Calculated properties

1. LiAlH4 (P2/c, #13): DFT-r2SCAN shear modulus 32 GPa, Young's modulus 75 GPa
2. Hf2AlB6 (P6/mmm, #191): DFT-r2SCAN shear modulus 200 GPa, Young's modulus 469 GPa, Poisson ratio 0.17, density 8.78 g/cm³, hydrostatic bulk modulus 235 GPa, universal anisotropy index 0.12
3. Ta2SbS10 (P21212, #18): r2SCAN+D4 shear modulus 7 GPa, Young's modulus 18 GPa
4. Sc4PtGa3 (Pmm2, #25): DFT-r2SCAN shear modulus 48.2 GPa, Young's modulus 123 GPa, Poisson ratio 0.28, density 6.28 g/cm³, hydrostatic bulk modulus 90.4 GPa, universal anisotropy index 1.6
5. Ni2PtRhO8 (P2/m, #10): DFT-r2SCAN shear modulus 112 GPa, Young's modulus 283 GPa
6. B4C (Cm, #8): DFT-r2SCAN shear modulus 212 GPa, Young's modulus 495 GPa, Poisson ratio 0.17, density 2.54 g/cm³, hydrostatic bulk modulus 245 GPa, universal anisotropy index 0.20; vs lab value: B4C (R-3m): Poisson's ratio 0.18 (ceramic, hot-pressed, 99.5% dense), density 2.5 g/cm³ (fibre); B4C (phase not stated): shear modulus 190 GPa (ceramic, 298 K, dense single-phase); B4C (rhombohedral, R-3m): Young's modulus 450 GPa (293 K), bulk modulus 254 GPa (298 K)
7. ScNiRhZn (F-43m, #216): DFT-r2SCAN shear modulus 30.1 GPa, Young's modulus 84.8 GPa, Poisson ratio 0.41, density 8.00 g/cm³, hydrostatic bulk modulus 153 GPa, universal anisotropy index 13
8. ScAlF6 (R-3, #148): DFT-r2SCAN shear modulus 38.6 GPa, Young's modulus 71.7 GPa, Poisson ratio -0.07, density 2.96 g/cm³, hydrostatic bulk modulus 15.4 GPa, universal anisotropy index 3.5